With r²SCAN, we obtain for SnO2 (C2/m) a cell volume V (30 atoms) of 374.7 Å³. With r²SCAN, we obtain for Ca2V2O7 (C2/m) a cell volume V of 323.6 Å³ and a number of atoms in the cell of 22. With r²SCAN, we obtain for rhombohedral CaCu2Ga (R-3m, No. 166) a cell volume V (hexagonal axes) of 227.1 Å³ and a number of atoms in the cell of 12. Calculations on CoCN2 (P63/mmc) with PBEsol yield a cell volume V (8 atoms) of 68.40 Å³. Calculations on Fr2CuAgO4 (Amm2) with AM05+U yield a cell volume V (Z = 2) of 387.5 Å³. Calculations on monoclinic ZrPtS4 (P2/m, No. 10) with PBE+D3(BJ) yield a cell volume V of 118.1 Å³ and a number of formula units Z of 1. With r2SCAN+U, we obtain for ziesite (Cu2V2O7) a cell volume V of 587.4 Å³ and a number of atoms in the cell of 44. With r²SCAN, we obtain for tetragonal CoPt3 (I4/mmm, No. 139) a cell volume V of 115.7 Å³, a number of atoms in the cell of 8 and a volume per atom of 14.46 Å³. With HSE06, we obtain for Ir2Ni4In2BC (I4/mmm) a cell volume V (Z = 2) of 248.4 Å³. With r²SCAN, we obtain for NiIr (P4/nmm) a cell volume V of 50.16 Å³, a number of formula units Z of 2 and a volume per atom of 12.54 Å³. With r²SCAN, we obtain for rocksalt HfO a cell volume V (Z = 4) of 94.32 Å³ and a volume per atom of 11.79 Å³. With r²SCAN, we obtain for tetragonal Cu2SiSe4 (I-42m, No. 121) a cell volume V of 308.8 Å³, a number of formula units Z of 2 and a volume per atom of 22.06 Å³. With r²SCAN, we obtain for tetragonal YRuSi (P4/nmm, No. 129) a cell volume V (6 atoms) of 115.1 Å³. Calculations on monoclinic Al2S2Se (C2/m, No. 12) with LDA yield a cell volume V (Z = 4) of 405.4 Å³. Calculations on orthorhombic La7Pb3O2 (Cmmm, No. 65) with r²SCAN yield a cell volume V of 656.9 Å³ and a number of atoms in the cell of 24. Calculations on cubic ZrO2 (Fm-3m) with r2SCAN+rVV10 yield a cell volume V (Z = 4) of 131.0 Å³.